Simulation summary

We ran MEAM (force field) on CoNi3Mn4 (Im-3m) and found that its unit cell volume (16 atoms) is 185.1 Å³.

We ran PET-OMAD-S (machine-learned potential) on Ag2CaPbBr6 (R3) and found that its unit cell volume (hexagonal axes) is 886.6 Å³ and its number of formula units Z is 3.

We ran DFT (PBEsol) on BaPb2F6 (Immm) and found that its cell volume (18 atoms) is 320.4 Å³.

When LaPdSi (P6_3/mmc) is calculated with DFT (r2SCAN), the cell volume is 135.3 Å³, the number of atoms in the cell is 6 and the volume per atom is 22.55 Å³.

When TiPt3 (I4/mmm) is calculated with PET-OMAD-S (machine-learned potential), the volume of the unit cell is 119.0 Å³ and the number of atoms in the cell is 8.

We ran r2SCAN+rVV10 on Gd2SnI2 (R-3m) and found that its cell volume V (hexagonal axes) is 536.2 Å³ and its number of formula units Z is 3.

We ran DFT (r2SCAN) on ZrMoSi (Pnma) and found that its cell volume V is 202.3 Å³ and its number of formula units Z is 4.

We ran DFT (PBEsol) on Mg3Cd3S4Se2 (Cm) and found that its conventional cell volume is 469.5 Å³ and its number of atoms in the cell is 24.

We ran hybrid DFT (HSE06) on Ba2CaS3 (P-3m1) and found that its cell volume V (6 atoms) is 176.6 Å³.

When Cu2Au4O3 (Pm) is calculated with DFT (r2SCAN), the unit cell volume (Z = 8) is 966.2 Å³ and the volume per atom is 13.42 Å³.

We ran rev-vdW-DF2 on Ta2WN3 (R32) and found that its unit cell volume (hexagonal axes, Z = 3) is 191.0 Å³.

We ran DFT (r2SCAN) on perovskite MgGeO3 and found that its unit-cell volume (20 atoms) is 183.2 Å³ and its volume per atom is 9.160 Å³.